Calculated properties

NbFeGe in Pnma, (010) surface, 9.5 Å film
functional: r²SCAN
remark: doubtful: the reference from which the result counts may be unsound
γ_surf: 1.69 J/m²

intermetallic Mo₂Mn₃Co in R-3m
functional: r²SCAN
net spin moment: 0.39 μB/atom

Zn₂GeSiAs₄ in I-4
functional: r2SCAN shifted to the HSE06 gap
RI (long-wavelength limit): 3.33
high-frequency relative permittivity: 11.1
refractive index at a wavelength of 589 nm: 4.05
optical birefringence (λ → ∞): 0.031
birefringence (λ = 589 nm): 0.146
absorption threshold for vertical transitions at α = 1 μm⁻¹: 1.63 eV

uranium rhenium carbide (UReC₂) in Pnma
functional: r²SCAN
formation energy per atom: -0.26 eV atom⁻¹

Fm-3m TiN (100) on top of Fd-3m ZnGa₂O₄ (100)
functional: r2SCAN+rVV10 with HSE06 band edges
remark: this method failed a lab check: a barrier's change between two metals on one substrate
n-type Schottky barrier: 0.251 eV
p-type Schottky barrier: 4.17 eV

aluminum chromium sulfide (AlCr₄S₈) in F-43m, at a temperature of 300 K
functional: r²SCAN
frequency at 50% cumulative lattice thermal conductivity: 60 cm^-1
frequency at 90% cumulative lattice thermal conductivity: 157 cm^-1

intermetallic V₂Fe₃Zn in P4/mmm
functional: r²SCAN
average Bader volume per V atom: 10.3 Å3
average Bader volume per Fe atom: 13.7 Å3
average Bader volume per Zn atom: 12.9 Å3

Er(ClO4)3 in P63/m
functional: r²SCAN
Vzz(Cl): -3.32 ×10²¹ V/m²
(Vxx − Vyy)/Vzz at the Cl site: 0.21
absolute value of the nuclear quadrupole coupling constant of chlorine: 6.57 MHz
highest-frequency Cl NQR line: 3.31 MHz

MgGe2O5 in P-1
functional: r2SCAN+rVV10
incompressibility: 164 GPa

intermetallic BaNiPtIn₂ in P4/nmm
functional: r²SCAN
absolute value of the nuclear quadrupole coupling constant of nickel: 6.89 MHz
highest-frequency Ni NQR line: 3.44 MHz

iron molybdenum fluoride (FeMoF₆) in Pmn2₁, (101) surface
functional: r2SCAN+U
γ_surf: 0.60 J/m²

intermetallic TiNiIr in P6₃/mmc
functional: PBEsol + SOC
ρ (I ∥ a) at room temperature: 29 μΩ-cm
c-axis resistivity at room temperature: 20 μΩ-cm

intermetallic Ca₂ZrIr₄Ga₃ in P-4m2
functional: r²SCAN
n(Ga 4p) per atom summed over filled states: 2.4
occupied Ga 4p band centre relative to EF: -3.14 eV

intermetallic LiLaMg₁₁ in C2/m
functional: r²SCAN
hyperbolic window width: 0.00 eV
average interband dielectric loss factor ε″ over the 800–2500 nm band: 58

gallium monoarsenide, O on the As site adjacent to an As antisite on the Ga site
functional: HSE
remark: at or just beyond a band edge in HSE06
trap level Et − Ev (−1/−3): 1.36 eV
trap depth Ec − Et (−1/−3): -0.01 eV

CH₃N₄NaO₂ in P2₁/c
functional: r2SCAN + SOC
spin splitting of the valence band: 0.00 meV
coefficient α of the SOC-induced valence-band spin splitting: 0.00 eV Å
conduction-band spin splitting Δc: 0.00 meV
spin-splitting parameter α of the conduction band: 0.00 eV Å

Sr₃TeSe₂ in P-3m1
functional: r2SCAN+rVV10
one-dimensional rms displacement of Sr atoms at 0 K: 0.044 Å
one-dimensional rms displacement of Te atoms at 0 K: 0.040 Å
one-dimensional rms displacement of Se atoms at 0 K: 0.045 Å

cupric hydrogen phosphate in R-3
functional: r²SCAN
energy above the convex hull: 0.0 meV per atom
cohesion energy: 4.65 eV atom⁻¹
ρ_calc: 3.21 g cm⁻³

neodymium(III) iodate in P2₁/c, La on the Nd site, chemical potential limit: equilibrium with host decomposition phases
functional: r2SCAN with HSE06 band edges
remark: further charges may be stable
formation energy E_f of the defect with charge 0 for a Fermi level at the top of the valence band: -0.01 eV

Ga₃InBP₅ in R3m, -2.25% equibiaxial strain in (11-20)
functional: HSE
remark: doubtful: the cell may not be fully relaxed
lattice parameter a: 3.750 Å
ρ_calc: 4.269 g cm⁻³
mean nearest-neighbour distance: 2.230 Å
(11-20) out-of-plane strain: 1.965 %

Ni₂GeTe in Pmmn
functional: r²SCAN
real part of the dielectric function at 633 nm: -8.7
ε″(633 nm): 15

silver telluride (Ag₃Te₂) in P4mm
functional: r2SCAN+rVV10
formation energy per atom: -0.03 eV atom⁻¹

AuZn2Bi in P4/mmm
functional: r2SCAN+rVV10
formation energy per atom: 0.10 eV atom⁻¹

tantalum aluminum carbide (Ta₂Al₄C₅) in R-3m
functional: r²SCAN
dNN(Al–C): 1.91 Å
dNN(Ta–C): 2.23 Å